DFT results

Within GGA-PBEsol, tetragonal AgInS2 (ε_[100] = +1%, uniaxial) is found to have a lowest optical phonon at the zone centre (negative if imaginary) of 33.13 cm⁻¹.
Li3Pm2TmSe6 (C2/m) was studied in r2SCAN shifted to the HSE06 gap (remark: 4f levels left out), where its computed onset above band gap equals 1.06 eV, its onset of direct absorption at 10 per μm equals 3.39 eV, its direct absorption at 589 nm equals 0.00 per μm and its efficiency of an ideal solar cell 0.5 μm thick by direct absorption equals 1.8 %.